According to DFT (r2SCAN), triclinic intermetallic Sr13Ni2 (P-1) has a Ni-site Vzz of -0.41 ×10²¹ V/m², a quadrupole asymmetry parameter for nickel of 0.32, an absolute value of eQV_zz/h at the nickel nucleus of 1.59 MHz and a highest NQR transition frequency for Ni of 0.809 MHz.

At the DFT (r2SCAN) level, YIn5 (Cmmm) shows an Y-site Vzz of 0.19 ×10²¹ V/m² and a quadrupole asymmetry parameter for yttrium of 0.57.

According to DFT (r2SCAN), monoclinic intermetallic ScPdZn11 (C2/m) has a Sc-site Vzz of -0.71 ×10²¹ V/m², a quadrupole asymmetry parameter for scandium of 0.07, an absolute value of eQV_zz/h at the scandium nucleus of 3.76 MHz, a highest NQR transition frequency for Sc of 0.805 MHz, a Pd-site Vzz of -1.06 ×10²¹ V/m² and a quadrupole asymmetry parameter for palladium of 0.03.

According to r²SCAN+U, trigonal manganese tin vanadium fluoride MnSnVF6 (P-31c) has a Mn-site Vzz of 1.59 ×10²¹ V/m², a quadrupole asymmetry parameter for manganese of 0.00, an absolute value of eQV_zz/h at the manganese nucleus of 12.7 MHz, a highest NQR transition frequency for Mn of 3.80 MHz, a Sn-site Vzz of -1.11 ×10²¹ V/m² and a quadrupole asymmetry parameter for tin of 0.00.